C8H12N4 (space group P-1) | r²SCAN+D3(BJ) | conventional cell volume (Z = 1) 222.8 Å³
Mg₈SbTe₆I (space group Pmn2₁) | r²SCAN+rVV10 | unit cell volume 1085 Å³ | number of formula units Z 2
thallous tungstate (space group P3̄m1) | DFT-HSE06 | cell volume V 296.1 Å³ | number of atoms in the cell 14
LiBiF6 (space group R-3) | MACE-MPA-0 (machine-learned potential) | volume of the unit cell (hexagonal axes, Z = 3) 369.6 Å³ | volume per atom 15.40 Å³
Na₃LiNp₂O₆ (space group P1̄) | DFT-r2SCAN | unit cell volume 329.0 Å³ | number of formula units Z 2
LaGeH (space group Cmcm) | DFT-r2SCAN | volume of the conventional unit cell (Z = 4) 222.2 Å³
Sr₃Ga₂Si (space group Pnma) | DFT-r2SCAN | volume of the unit cell 731.0 Å³ | number of atoms in the cell 24 | volume per atom 30.46 Å³
AuIn5S4Se4 (space group P-42m) | PET-OMat-S (machine-learned potential) | unit cell volume 398.3 Å³ | number of atoms in the cell 14 | volume per atom 28.45 Å³
PbCd₄Se₅ (space group Imm2) | PET-OMat-S+D3(BJ) (machine-learned potential) | conventional cell volume 614.0 Å³ | number of formula units Z 2
Cu₃Ga (space group Pm3̄m) | mBEEF | unit cell volume 48.70 Å³ | number of atoms in the cell 4
Co₂NiGaN (space group P4/mmm) | DFT-r2SCAN | unit cell volume (5 atoms) 51.95 Å³
NiSi2 (space group Fm-3m) | r²SCAN+rVV10 | unit cell volume (Z = 4) 155.2 Å³
Be₆SiC₄ (space group P4̄m2) | DFT-r2SCAN | unit cell volume 243.5 Å³ | number of atoms in the cell 33
Ta₅Rh₂ (space group I4/mmm) | r²SCAN+rVV10 | unit cell volume (14 atoms) 234.3 Å³
half-Heusler TaRhSn | r²SCAN+rVV10 | unit-cell volume (12 atoms) 231.5 Å³ | volume per atom 19.29 Å³
ZrBi₂Sb (space group Cmc2₁) | DFT-HSE06 | volume of the unit cell (Z = 4) 424.7 Å³
Rh3Pb2S2 (space group R-3m) | DFT-PBEsol | unit-cell volume (hexagonal axes, Z = 3) 388.1 Å³
Al₂AsBi (space group R3m) | PET-MAD-S 1.6 (machine-learned potential) | cell volume (hexagonal axes, 12 atoms) 328.9 Å³
YAuSn (space group P63mc) | DFT-r2SCAN | cell volume 141.2 Å³ | number of formula units Z 2
copper cadmium germanium sulfide (space group I4̄2m) | DFT-r2SCAN | unit cell volume (Z = 2) 316.3 Å³
HfCuNiAl (space group P6₃mc) | r²SCAN+SOC | unit cell volume (Z = 2) 116.5 Å³
Ta₃B₂Si (space group C2/m) | PET-MAD-S 1.6 (machine-learned potential) | volume of the unit cell 162.9 Å³ | number of atoms in the cell 12
C24H20Cl2CuN4O4 (space group P-1) | r²SCAN+rVV10 | unit-cell volume 524.1 Å³ | number of atoms in the cell 55 | volume per atom 9.530 Å³
La₅Si₃ (space group I4/mcm) | DFT-PBE | unit cell volume 893.8 Å³ | number of formula units Z 4
Pb2ZrSnO6 (space group Pmm2) | DFT-PBE | unit cell volume (10 atoms) 145.1 Å³
C7H8O2S (space group P-1) | rVV10 | cell volume 342.4 Å³ | number of atoms in the cell 36
Ti₆AlCdP (space group P6̄2c) | DFT-r2SCAN | volume of the unit cell 301.9 Å³ | number of atoms in the cell 18
Mo₃ReS₆Te₂ (space group Imm2) | r²SCAN+D3(BJ) | unit cell volume (Z = 2) 469.7 Å³ | volume per atom 19.57 Å³
Ba₂Ag₂F₇ (space group C2/m) | DFT-r2SCAN | cell volume V 376.9 Å³ | number of formula units Z 2
SiGe₃ (space group Cmcm) | DFT-r2SCAN | unit cell volume 352.6 Å³ | number of formula units Z 4
CaTa2O6 (space group C2/m) | PET-OMAD-S (machine-learned potential) | volume of the unit cell 246.0 Å³ | number of formula units Z 2
BaLaS₂F (space group P4/nmm) | DFT-PBEsol | cell volume 251.3 Å³ | number of formula units Z 2